| crystal | observed | functional | remark | result |
|---|---|---|---|---|
| CuInS2(110) [I-42d]/CuCl(110) [F-43m] heterostructure | - | r2SCAN+rVV10 with dielectric-dependent hybrid r2SCAN band edges | this method missed its lab check | VBO (CuInS2 relative to CuCl) 0.50 eV; CBO (CuInS2 relative to CuCl) -1.39 eV |
| YAlO3(100) [Pnma]/C(110) [Fd-3m] heterostructure, coincidence cell 2 | - | r2SCAN+rVV10 with HSE06 band edges | - | VBO (YAlO3 relative to C) -1.90 eV; CBO (YAlO3 relative to C) 0.149 eV |
| Cu2CdSiTe4(110) [I-42m]/Si2CN4(100) [Aea2] heterostructure | - | r2SCAN+rVV10 with HSE06 band edges | - | VBO (Cu2CdSiTe4 relative to Si2CN4) 2.13 eV; CBO (Cu2CdSiTe4 relative to Si2CN4) -2.50 eV |
| AlSb(100) [F-43m]/ZnTe(100) [F-43m] heterostructure, coincidence cell 2 | - | r2SCAN+rVV10 with dielectric-dependent hybrid r2SCAN band edges | - | VBO (AlSb relative to ZnTe) 0.16 eV |
| Na2S5(110) [Pnma]/InGaO3(0001) [P63/mmc] heterostructure | - | r2SCAN+rVV10 with HSE06 band edges | - | VBO (Na2S5 relative to InGaO3) 2.64 eV; CBO (Na2S5 relative to InGaO3) 2.13 eV |
| MoSe2(0001) [P63/mmc]/Ba5Nb4O15(0001) [P-3m1] heterostructure | - | r2SCAN+rVV10 with HSE06 band edges | - | VBO (MoSe2 relative to Ba5Nb4O15) 0.866 eV; CBO (MoSe2 relative to Ba5Nb4O15) -1.83 eV |
| Ge2Sb2Te5(0001) [P-3m1]/Ba4As2O(001) [I4/mmm] heterostructure | - | r2SCAN+rVV10 with HSE06 band edges | - | VBO (Ge2Sb2Te5 relative to Ba4As2O) 0.02 eV; CBO (Ge2Sb2Te5 relative to Ba4As2O) -0.78 eV |
| R-3m KNdS2(10-14) on P4mm BaTiO3(110), fit 2 | - | r2SCAN+rVV10 with HSE06 band edges | 4f levels left out | VBO (KNdS2 relative to BaTiO3) 1.85 eV; CBO (KNdS2 relative to BaTiO3) 1.64 eV |
| MgSe2(100) [Pa-3]/MgH2(100) [P42/mnm] heterostructure | - | r2SCAN+rVV10 with HSE06 band edges | - | VBO (MgSe2 relative to MgH2) 1.98 eV; CBO (MgSe2 relative to MgH2) -0.24 eV |
| ZnSnSb2(100) [I-42d]/GaSb(100) [F-43m] heterostructure, coincidence cell 2 | - | r2SCAN+rVV10 with dielectric-dependent hybrid r2SCAN band edges | not checked against measurements | VBO (ZnSnSb2 relative to GaSb) 0.10 eV; CBO (ZnSnSb2 relative to GaSb) -0.15 eV |
| InS(010) [Pnnm]/Sr2NI(0001) [R-3m] heterostructure, coincidence cell 2 | - | r2SCAN+rVV10 with HSE06 band edges | - | VBO (InS relative to Sr2NI) -1.18 eV; CBO (InS relative to Sr2NI) -2.09 eV |
| LaTaO4(001) [P21/c]/Si3Ge(112) [P-4m2] [diamond structure (110)] heterostructure, coincidence cell 2 | - | r2SCAN+rVV10 with HSE06 band edges | - | VBO (LaTaO4 relative to Si3Ge) -3.18 eV; CBO (LaTaO4 relative to Si3Ge) 0.993 eV |
| MgO(100) [Fm-3m]/AlN(10-10) [P63mc] heterostructure | the interface of AlN with MgO: valence band offset = 0.2 eV (AlN's edge is the higher, film, XPS), conduction band offset = 1.5 eV (MgO's edge is the higher, film, XPS) | r2SCAN+rVV10 with HSE06 band edges | - | VBO (MgO relative to AlN) -1.10 eV; CBO (MgO relative to AlN) -0.0528 eV |
| MoS2(0001) [P63/mmc]/SnS2(0001) [P-3m1] heterostructure | - | r2SCAN+rVV10 with HSE06 band edges | - | VBO (MoS2 relative to SnS2) 1.63 eV; CBO (MoS2 relative to SnS2) 0.789 eV |
| Si(111) [Fd-3m]/YOF(0001) [R-3m] heterostructure | - | r2SCAN+rVV10 with HSE06 band edges | - | VBO (Si relative to YOF) 2.04 eV; CBO (Si relative to YOF) -3.50 eV |
| PbZrO3(001) [Pbam]/Sr3As4(110) [Fdd2] heterostructure | - | r2SCAN+rVV10 with HSE06 band edges | - | VBO (PbZrO3 relative to Sr3As4) -2.14 eV; CBO (PbZrO3 relative to Sr3As4) 0.263 eV |